{"compound": "Cu(O2)F", "space_group": "C2221", "method": "r²SCAN+rVV10", "wavelength (dip in reflectance) [nm]": 690, "reflectance (dip in reflectance) [%]": 49}